First-principles data

According to r²SCAN, Ba5Si (space group C2/m) has an elastic stiffness C46 of -2.4 GPa.
According to r²SCAN, La2AuZn (space group Fm-3m) has a La 5d projected DOS at the Fermi level (states/eV per La atom) of 0.97, a La 4f projected DOS at the Fermi level (states/eV per La atom) of 0.12, an Au 5d projected DOS at the Fermi level (states/eV per Au atom) of 0.11 and a Zn 3d projected DOS at the Fermi level (states/eV per Zn atom) of 0.009.
At the GGA-PBEsol level, CdTe5 (space group P2/m) shows a mean density of states in a window of roughly ±0.4 eV centred on E_F of 0.462 states/eV per atom and a maximum zone-centre vibrational frequency of the computational cell of 133.4 cm^-1.
According to r²SCAN+rVV10 with HSE06 band edges, a vertical ScOBr/WSeS heterostructure of monolayers has a band offset CBM(ScOBr) − CBM(WSeS) of 0.715 eV.
At the r²SCAN + SOC level, electrons as charge carriers in cubic CdF2 shows a peak relaxation-time-normalized power factor at 300 K of 2.7 ×10¹⁰ W/(m K² s), a peak relaxation-time-normalized power factor at 600 K of 7.4 ×10¹⁰ W/(m K² s) and a peak relaxation-time-normalized power factor at 900 K of 13 ×10¹⁰ W/(m K² s).
At the r²SCAN+rVV10 level, RbCrTe2 (space group R3m) shows an ab-plane hole mass of 0.59 m_e.
At the r²SCAN level, HgZr4(PO4)6 (space group R-3) shows an energy above the convex hull of 0.0 meV atom⁻¹, an E_coh per atom of 6.01 eV/atom, a density of 3.67 g/cc and a spin-orbit-corrected formation energy per atom of -2.812 eV/atom.
According to BEEF-vdW, a RuCuAl2(110) slab (space group Fm-3m) (8.4 Å slab) (remark: doubtful: it includes the strain energy of another functional's geometry) has a surface energy σ of 1.45 J/m².
At the r²SCAN + SOC level, hole transport in Cd2TeSe (space group P3m1) (remark: The undoped crystal's own electrons and holes change the coefficient by 10 μV/K or more up to 10¹⁸ per cm³ at 600 K and up to 10¹⁹ at 900 K, and the second set's often at heavier doping and lower temperature too. Those values, of which some even have their sign reversed, hang on the gap, and on giving electrons and holes the same relaxation time. r2SCAN usually makes a gap too narrow. HSE06 gives these bands a gap of 0.78 eV) shows a Seebeck coefficient S at T = 300 K and doping concentration 1e+18 cm⁻³ of 396 μV K⁻¹, a Seebeck coefficient S at T = 300 K and doping concentration 1e+19 cm⁻³ of 211 μV K⁻¹, a Seebeck coefficient S at T = 300 K and doping concentration 1e+20 cm⁻³ of 84 μV K⁻¹ and a Seebeck coefficient S at T = 300 K and doping concentration 1e+21 cm⁻³ of 26 μV K⁻¹.
According to r²SCAN, Sr3Al2P4 (space group C2/c) has an electron effective mass in a direction tilted 6 degrees from the perpendicular to the ab plane of 0.60 m_e, an electron m* (∥ b) of 0.63 m_e and an electron effective mass m_e* at 6° from a of 1.5 m_e.
According to r²SCAN+rVV10, La4N2Se3 (space group C2/c) (at 300 K) has a size of cubic forces relative to harmonic forces in per cent for classical thermal motion of 15, a four-phonon percentage of the total scattering rate of heat-carrying phonons of 8 and a percentage contribution of tunneling to thermal conductivity of 8.
At the r²SCAN+U and HSE06 level, corkite (PbFe3(PO4)(SO4)(OH)6) shows a frequency of the strongest IR mode of 3239 cm^-1, an integrated intensity of the strongest infrared absorption band of 4752 km/mol, an infrared intensity sum of 26557 km/mol and a maximum polar LO phonon wavenumber of 3548 cm^-1.
According to GGA-PBEsol, ZrAsP (space group P4/nmm) has a mean density of states in a window of roughly ±0.2 eV centred on E_F of 0.374 states/eV per atom, a Hill shear modulus of 53.91 GPa, an isotropic Young's modulus in the Voigt–Reuss–Hill (VRH) scheme of 142.0 GPa, an elastic constant C11 of 196.6 GPa, an elastic constant C12 of 95.54 GPa and an elastic constant C13 of 81.43 GPa.
According to optB88-vdW, CS2 (space group Pbcn) (at a pressure of 0.5 GPa) (remark: doubtful) has a m_e* of 1.24 m_e.
At the r²SCAN level, CaMgZn17 (space group R3m) shows an optical dielectric constant (real part, 633 nm) of -19 and an Im(ε) at 633 nm of 35.
According to HSE12s, NiCo2Pd (space group P3m1) has a mean density of states in a window of roughly ±0.4 eV centred on E_F of 0.392 states/eV per atom, a near-E_F spin polarization of -48.64 % and a maximum local spin moment of 2.144 Bohr magnetons.
At the r²SCAN level, CeBiTe (space group P4/nmm) (constrained to the LaBiTe lattice) shows a mean density of states in a window of roughly ±0.2 eV centred on E_F of 1.760 states/eV per atom, a near-E_F spin polarization of 97.25 % and a maximum local spin moment of 0.963 Bohr magnetons.
According to r²SCAN + SOC, HgZnSe2 (space group Pna21) (remark: The undoped crystal's own electrons and holes change the coefficient by 10 μV/K or more up to 10¹⁸ per cm³ at 600 K and up to 10¹⁹ at 900 K, and the second set's often at heavier doping and lower temperature too. Those values, of which some even have their sign reversed, hang on the gap, and on giving electrons and holes the same relaxation time. r2SCAN usually makes a gap too narrow. HSE06 gives these bands a gap of 0.97 eV) has an undoped a-axis Seebeck coefficient at 600 K of -315 μV K⁻¹, an undoped a-axis Seebeck coefficient at 900 K of -211 μV K⁻¹ and a b-axis Seebeck coefficient α_b (undoped, T = 900 K) of -223 μV K⁻¹.
At the r²SCAN+rVV10 level, orthorhombic Nb3B4(001) deposited on TiO2(100) (P4_2/mnm) (remark: this method failed a lab check: work of separation) shows a W_sep of 2.35 J/m².
At the HSE06 with spin-orbit coupling where it matters, over all directions level, In3AsSe3 (space group Cm) shows a m_e* of 0.12 m_e.
According to r²SCAN+rVV10, Zr6BI12 (space group R-3) has an average Zr Bader charge of 1.60 e, an average B Bader charge of -2.42 e and an average I Bader charge of -0.60 e.
At the HSE level, Cu2ZnIn2Se5 (space group Cm) shows a calculated band-gap energy of 0.74 eV.
According to r²SCAN + SOC, CsK2Sb (space group Fm-3m) has a Seebeck coefficient S (undoped, DOS scattering, 900 K) of -893 μV K⁻¹.
According to r²SCAN+rVV10, Ba2HgBiP (space group P2_1/m) has an EFG V_zz (Bi) of -46.4 ×10²¹ V/m², an electric field gradient asymmetry η at the bismuth nucleus of 0.61, a Bi quadrupolar coupling constant C_Q (absolute value) of 473 MHz, a highest zero-field quadrupole resonance frequency of the Bi nuclei of 76.4 MHz, an EFG V_zz (P) of 7.35 ×10²¹ V/m² and an electric field gradient asymmetry η at the phosphorus nucleus of 0.34.